First-principles data

Compound & Space group & Theory & Result \\
\hline
Al$_{4}$As$_{5}$In$_{2}$P & Cm & MACE-MPA-0 (machine-learned potential) & cell volume V (24 atoms) 595.5 Å³ \\
Zr2TaNb5S12 & P1 & LC-ωPBE & cell volume V (20 atoms) 421.2 Å³ \\
SbAsO4 & C2/c & r²SCAN+D4 & unit cell volume (Z = 4) 261.6 Å³ \\
BaLa$_{5}$S$_{8}$ & I-4 & DFT-PBEsol & unit cell volume (Z = 2) 659.6 Å³ \\